Calculated properties

With OFR2, we obtain for rock salt VN a spin moment per V atom of 0.00 Bohr magnetons.